DFT (r2SCAN) run on AuNiNb (C2/m) finished: volume of the conventional unit cell (12 atoms) = 180.7 Å³
DFT (r2SCAN) run on HfZr4Zn3 (P4/mmm) finished: volume of the conventional unit cell = 156.6 Å³, number of atoms in the cell = 8